ZrFeNi2Pd2 intermetallic (Imm2) by DFT (PBEsol) → unit-cell volume 169.3 Å³, number of atoms in the cell 12
tantalum niobium telluride TaNb3Te8 (P2/m) by PBE+D3(BJ) → unit-cell volume (12 atoms) 307.7 Å³
FeAu9Zn2 (P4/mmm) by DFT (PBEsol) → unit-cell volume 196.2 Å³, number of atoms in the cell 12, volume per atom 16.35 Å³
Fe2Ir4Cu3 (C2/m) by DFT (PBEsol) → unit-cell volume (18 atoms) 227.0 Å³
Cd (Fm-3m) by DFT (PBEsol) → unit-cell volume 84.05 Å³, number of atoms in the cell 4
rubidium sodium cerium sulfide Rb2NaCe3S6 (C2/m) by r2SCAN meta-GGA → unit-cell volume 692.0 Å³, number of atoms in the cell 24
sodium zinc aluminum sulfide NaZn2AlS4 (I-42m) by r2SCAN meta-GGA → unit-cell volume (16 atoms) 337.0 Å³
Mo2HfCN2 (I4/mmm) by SevenNet-l3i5 (machine-learned potential) → unit-cell volume (Z = 2) 132.9 Å³
ZrGeSb (P4/nmm) by DFT (PBEsol) → unit-cell volume 123.4 Å³, number of atoms in the cell 6
MgInZr8Cu2 intermetallic (I4/mmm) by HSE06 hybrid DFT → unit-cell volume (24 atoms) 507.1 Å³
wurtzite InAs (P6_3mc) by DFT (PBEsol) → unit-cell volume 112.9 Å³, number of formula units Z 2
MoNb3CN2 (Immm) by r2SCAN meta-GGA → unit-cell volume (14 atoms) 165.0 Å³
Ga4NP3 (P-4m2) by GFN1-xTB (tight binding) → unit-cell volume 160.0 Å³, number of formula units Z 1, volume per atom 20.00 Å³
BeCdSSe (Pmn2_1) by r2SCAN meta-GGA → unit-cell volume 167.0 Å³, number of formula units Z 2
titanium molybdenum silicide Ti5MoSi2 (P-4m2) by DFT (PBEsol) → unit-cell volume 118.7 Å³, number of atoms in the cell 8
TaNbC2 (Pmmn) by r2SCAN meta-GGA → unit-cell volume 89.66 Å³, number of formula units Z 2